At the rev-vdW-DF2 level, titanium ditelluride (No. 12) shows a ⟨d⟩ from the Ti site to its 6 NNs of 2.767 Å.